Computed values

According to r²SCAN+rVV10 with HSE06 band edges, cubic SiGe(110)/hexagonal CaTa4O11(11-20) has a valence offset (film less substrate) of 3.40 eV and a conduction offset (film less substrate) of -0.54 eV.